AuPbBi (No. 107) was studied in r2SCAN+rVV10, where its volume of the conventional unit cell equals 155.7 Å³, its number of formula units Z equals 2 and its volume per atom equals 25.95 Å³. Within r²SCAN, La3Ir2Ga3 (C2/m) is found to have a unit cell volume (16 atoms) of 384.0 Å³. Rh2Si (No. 62) was studied in MS2, where its cell volume (12 atoms) equals 155.3 Å³. ordered Ge0.625Sn0.375 (No. 160) was studied in AM05, where its unit cell volume (hexagonal axes, 24 atoms) equals 670.0 Å³.